NaAg3Bi2Ni4V6O24 (space group C2/c), temperature: 300 / r²SCAN+U / share of the heat-carrying phonons' scattering that is by four-phonon collisions at 300 K by the Boltzmann equation in r2SCAN+U 17.9 % / free path beyond which half of the heat is carried at 300 K by the Boltzmann equation in r2SCAN+U 3.0 nm
triclinic Fe5P4O16 (space group P-1), temperature: 300 / r²SCAN+U / share of the heat-carrying phonons' scattering that is by four-phonon collisions at 300 K by the Boltzmann equation in r2SCAN+U 9.9 % / free path beyond which half of the heat is carried at 300 K by the Boltzmann equation in r2SCAN+U 23.6 nm
Mg4NiO5 (space group P-3m1), temperature: 300 / r²SCAN+U / share of the heat-carrying phonons' scattering that is by four-phonon collisions at 300 K by the Boltzmann equation in r2SCAN+U 8.7 % / free path beyond which half of the heat is carried at 300 K by the Boltzmann equation in r2SCAN+U 22.4 nm / rise in the lattice thermal conductivity in r2SCAN+U at 300 K with one isotope of each element 9.9 %